Calculated properties

Ni2ZnP2O8 (Fddd) by r2SCAN meta-GGA => total spin moment 0.00 μB per formula unit
SbSiTe3 (P-31m) by HSE06+D3 => total spin moment 0.00 μB per formula unit
RbTaN2 (Fd-3m) by r2SCAN meta-GGA => total spin moment 0.00 μB per formula unit
RbNiFeF7 (Pc) by r2SCAN+U => total spin moment 0.00 μB per formula unit
CeAgBr4 (P2/m) by r2SCAN+rVV10 => total spin moment 1.00 μB per formula unit
Li2CoAs (P4/nmm) by r2SCAN meta-GGA => total spin moment 0.00 μB per formula unit
GdMgTl (P6_3/mmc) by DFT (PBE) => total spin moment 7.35 μB per formula unit
MnHgF4 (I4/mcm) by PBE+U => total spin moment 0.00 μB per formula unit
LaNiC2 (Amm2) by r2SCAN meta-GGA => total spin moment 0.00 μB per formula unit
ScTiN2 (Fd-3m) by r2SCAN meta-GGA => total spin moment 0.00 μB per formula unit
Lu2Ag2Al (P4/mbm) by r2SCAN meta-GGA => total spin moment 0.00 μB per formula unit
Fe2Ru2Ir5 (C2/m) by r2SCAN meta-GGA => total spin moment 0.00 μB per formula unit
HfPdCuIn (F-43m) by DFT (PBEsol) => total spin moment 0.00 μB per formula unit
Ti8NH2 (P-3m1) by r2SCAN meta-GGA (remark: the magnetic order is undecided) => total spin moment 0.6 μB per formula unit
SrSbSeF (C2/m) by rev-vdW-DF2 => total spin moment 0.00 μB per formula unit
Sr3EuSn12O16 (P-6) by r2SCANh (remark: the magnetic order is undecided) => total spin moment 7.00 μB per formula unit
Cu3MnO5 (P2/m) by r2SCAN meta-GGA (remark: the magnetic order is undecided) => total spin moment 0.00 μB per formula unit
Ge2AsTe2 (R-3m) by r2SCAN+rVV10 => total spin moment 0.00 μB per formula unit
Ni3Pd (Fm-3m) by DFT (PBEsol) (remark: another spin order may be lower) => total spin moment 2.20 μB per formula unit
Cs2Mn3S4 (C222) by r2SCAN+rVV10 => total spin moment 5.00 μB per formula unit
CuGeAsTe (Pca2_1) by r2SCANh => total spin moment 0.00 μB per formula unit
Sc3O (P6_3/mcm) by r2SCAN meta-GGA => total spin moment 0.00 μB per formula unit
trigonal lithium niobate by HSE06 hybrid DFT => total spin moment 0.00 μB per formula unit
NbMoSe4 (P-6m2) by r2SCAN+rVV10 => total spin moment 0.00 μB per formula unit